Simulation summary

SrNi₃P₃ (Pm3̄n) was studied in r2SCAN, where its field gradient's asymmetry (P) equals 0.00. Within r2SCAN, Hf2AgAu3 (P4mm) is found to have a field gradient's asymmetry (Ag) of 0.00. Within r²SCAN+U, Rb4TlCu3F12 (Im-3m) is found to have a field gradient's asymmetry (Cu) of 0.00, a quadrupole coupling size (Cu) of 154 MHz and a highest NQR line (Cu) of 77.2 MHz. LiPaCS (R3̄m) was studied in r2SCAN, where its field gradient's asymmetry (S) equals 0.00, its quadrupole coupling size (S) equals 1.42 MHz and its highest NQR line (S) equals 0.712 MHz.